First-principles data

formula	symmetry	theory	largest atom-resolved magnetic moment [μB]	saturation magnetization [T]	magnitude of the spin polarisation P at the Fermi energy [%]	energetic preference for ferromagnetism over the lowest-lying alternative ordering [meV per magnetic atom]
CuPt4CoFe2	No. 99	r2SCAN	3.30	1.04	53	10